First-principles data

According to r2SCAN, SrCaAgZn [F-43m] has a nearest-neighbour bond length d(Ca–Ag) of 3.28 Å, a nearest-neighbour bond length d(Sr–Ag) of 3.28 Å and a nearest-neighbour bond length d(Sr–Zn) of 3.28 Å.

At the HSE06 level, Ba4AuBiI2 [P2/m] shows a max abs(m) in Au atomic spheres of 0.14 μB and a max abs(m) in Ba atomic spheres of 0.11 μB.